Computed values

r2SCAN predicts that GdCuGe (P63/mmc, hexagonal) has a unit cell volume of 117.5 Å³ and a number of formula units Z of 2.

r2SCAN predicts that CaMgTaN3 (P21/m, monoclinic) has a unit cell volume (Z = 2) of 143.1 Å³.

PBEsol+D3(BJ) gives InSb a unit cell volume of 267.7 Å³, a number of atoms in the cell of 8 and a volume per atom of 33.46 Å³.

PET-OMAD-S (machine-learned potential) gives Zr7PtSi8 (Cm, monoclinic) a unit cell volume (32 atoms) of 543.9 Å³.

PET-OMAD-S (machine-learned potential) gives Ca3AsBrCl2 (P4/mmm, tetragonal) a unit cell volume (7 atoms) of 189.7 Å³.

r²SCAN+U gives FeCrO3 (C2/m, monoclinic) a unit cell volume of 216.0 Å³ and a number of atoms in the cell of 20.

BEEF-vdW gives Co7Cu (Fm-3m, cubic) a unit cell volume (Z = 4) of 357.6 Å³.

r2SCAN predicts that BaSr2Ca2Ge2N6 (C2/m, monoclinic) has a unit cell volume (52 atoms) of 878.3 Å³.

r²SCAN+rVV10 gives LiClO4·H2O (P1, triclinic) a unit cell volume (9 atoms) of 120.0 Å³.

r2SCAN gives MgHf2B6 (P6/mmm, hexagonal) a unit cell volume of 88.01 Å³, a number of formula units Z of 1 and a volume per atom of 9.778 Å³.

r²SCAN+rVV10 gives CuInBr4 (P-42c, tetragonal) a unit cell volume of 355.1 Å³, a number of atoms in the cell of 12 and a volume per atom of 29.59 Å³.

PET-MAD-S 1.6 (machine-learned potential) predicts that CaAgAsS4 (C2, monoclinic) has a unit cell volume of 1100 Å³ and a number of formula units Z of 6.